Crystal & Space group & Functional & Net magnetic moment [μB per atom] \\
\hline
cubic Ti3Ga & Pm-3n, no. 223 & DFT-r2SCAN & 0.0 \\
monoclinic nickel(II) niobate (NiNb2O6) & C2/m, no. 12 & r2SCAN+U & 0.0 \\